With r2SCAN+U, we obtain for Ra₂NdFeO₅ (Ima2, No. 46) (remark: the crystal is unstable) an energy cost of O₂ loss of 6.71 eV per molecule.